Ru₄SiGe (space group P6̄m2, #187) was studied in PBEsol, where its unit-cell volume equals 80.14 Å³ and its number of formula units Z equals 1.

C38-type manganese aluminum germanide was studied in r2SCAN, where its unit cell volume (6 atoms) equals 88.99 Å³.

RhCoNiAl3 (space group Immm) was studied in PET-OMat-S (machine-learned potential), where its cell volume V equals 299.5 Å³, its number of atoms in the cell equals 24 and its volume per atom equals 12.48 Å³.

Hf7ZrC2N2 (space group C2) was studied in r2SCAN, where its unit cell volume equals 385.3 Å³, its number of atoms in the cell equals 24 and its volume per atom equals 16.05 Å³.

CrOF (space group Pca2₁, #29) was studied in r²SCAN+U, where its volume of the conventional unit cell equals 124.6 Å³ and its number of atoms in the cell equals 12.

tungsten aluminum oxide (WAlO₄) (space group I4₁/a, #88) was studied in r2SCAN, where its conventional cell volume equals 487.1 Å³ and its number of atoms in the cell equals 48.

Within r2SCAN, Ni₂Sn intermetallic (space group P6₃/mmc, #194) is found to have a cell volume V of 81.56 Å³ and a number of atoms in the cell of 6.

Within LDA, B1 gallium nitride is found to have a volume of the unit cell (Z = 4) of 73.40 Å³.

Nd3NSe3 (space group Pnma) was studied in r²SCAN+D4, where its unit cell volume equals 710.1 Å³, its number of atoms in the cell equals 28 and its volume per atom equals 25.36 Å³.

Within r2SCAN, NbZn₆Sn intermetallic (space group P4/mmm, #123) is found to have a volume of the unit cell of 130.0 Å³ and a number of formula units Z of 1.

CePdGa₆ intermetallic (space group P4/mmm, #123) was studied in MACE-MPA-0 (machine-learned potential), where its volume of the conventional unit cell (Z = 1) equals 154.4 Å³.

Heusler Ni₂NbAl was studied in vdW-DF3-opt2, where its unit cell volume (16 atoms) equals 211.4 Å³.

tungsten molybdenum oxide (WMo₃O₁₂) (space group Pm, #6) was studied in rVV10, where its conventional cell volume equals 206.3 Å³ and its number of formula units Z equals 1.

calcium strontium tin oxide (CaSrSn₂O₆) (space group P4/mmm, #123) was studied in MACE-MPA-0+D3(BJ) (machine-learned potential), where its volume of the conventional unit cell equals 134.2 Å³, its number of formula units Z equals 1 and its volume per atom equals 13.42 Å³.

HfZr₂Pd₅ intermetallic (space group Pbam, #55) was studied in r2SCAN, where its cell volume V equals 279.2 Å³, its number of atoms in the cell equals 16 and its volume per atom equals 17.45 Å³.

HgZn₄SeTe₄ (space group R3m, #160) was studied in LDA, where its cell volume V (hexagonal axes) equals 823.6 Å³ and its number of formula units Z equals 3.

indium gallium antimonide (In₃GaSb₄) (space group I4̄2m, #121) was studied in MACE-MPA-0 (machine-learned potential), where its volume of the conventional unit cell equals 550.1 Å³ and its number of formula units Z equals 2.

Y3Ni6Zn5 (space group Immm) was studied in r2SCAN, where its unit cell volume (Z = 2) equals 434.0 Å³.

Within r2SCAN, Fe₃Co₄Al intermetallic (space group P4/mmm, #123) is found to have a unit-cell volume (8 atoms) of 91.52 Å³ and a volume per atom of 11.44 Å³.

strontium nickel fluoride (SrNiF₄) (space group Cmc2₁, #36) was studied in r2SCAN (remark: not the ground state), where its cell volume (Z = 4) equals 320.8 Å³.

cesium platinum telluride (Cs₂Pt₃Te₄) (space group Fmmm, #69) was studied in PET-MAD-S 1.6 (machine-learned potential), where its cell volume V equals 1244 Å³ and its number of formula units Z equals 4.

Within HSE06+D3(BJ), ZrTeS₄ (space group P2/m, #10) is found to have a cell volume (Z = 1) of 133.9 Å³.

TiSnSi2O8 (space group P3m1) was studied in r2SCAN, where its unit cell volume (12 atoms) equals 256.5 Å³.

Within r2SCAN, barium copper silicide (BaCu₂Si) (space group P6₃/mmc, #194) is found to have a unit cell volume (8 atoms) of 169.9 Å³.

Within MACE-MPA-0 (machine-learned potential), tantalum vanadium nitride (Ta₅V₅N₁₂) (space group P321, #150) is found to have a unit cell volume of 225.5 Å³ and a number of formula units Z of 1.

MgMnB₂O₅ (space group P1̄, #2) was studied in r²SCAN+U, where its unit cell volume equals 179.1 Å³ and its number of formula units Z equals 2.

Within MACE-MPA-0 (machine-learned potential), FeCo₂Pt intermetallic (space group P4/mmm, #123) is found to have a unit cell volume of 50.51 Å³ and a number of atoms in the cell of 4.

4H-gallium arsenide (space group P6₃mc, #186) was studied in r2SCAN, where its volume of the unit cell equals 181.9 Å³ and its number of formula units Z equals 4.

Within PBEsol, Ti₂SiO₆ (space group C2, #5) is found to have a cell volume of 317.6 Å³, a number of atoms in the cell of 18 and a volume per atom of 17.65 Å³.

Ag₂CdSnSe₂Te₂ (space group Fmm2, #42) was studied in PBE0, where its cell volume (Z = 4) equals 991.6 Å³.

Within r2SCAN, Na3LiB2F10 (space group C2/m) is found to have a cell volume V of 395.6 Å³, a number of formula units Z of 2 and a volume per atom of 12.36 Å³.

PdSe₂F (space group C222₁, #20) was studied in MS-PBEl, where its conventional cell volume (Z = 4) equals 309.4 Å³.